Calculated properties

Fe2Ni2Ir in C2/m was studied in r2SCAN, where its elastic constant C11 equals 353 GPa, its elastic constant C12 equals 195 GPa, its elastic constant C13 equals 130 GPa, its elastic constant C22 equals 266 GPa, its elastic constant C23 equals 195 GPa and its elastic constant C33 equals 294 GPa.
Within r2SCAN, Sr13Ni2 in P-1 is found to have an elastic constant C44 of 11.5 GPa, an elastic constant C55 of 8.5 GPa, an elastic constant C66 of 8.5 GPa, an elastic constant C14 of 1.0 GPa, an elastic constant C15 of 2.4 GPa and an elastic constant C16 of -2.5 GPa.
Within r2SCAN+U, Cs6Cr2O7 in P2_1/c is found to have an elastic constant C46 of 0.2 GPa.
Within r2SCAN+U, CrUO4 in Pbcn is found to have an elastic constant C44 of 68.6 GPa, an elastic constant C55 of 114 GPa and an elastic constant C66 of 72.4 GPa.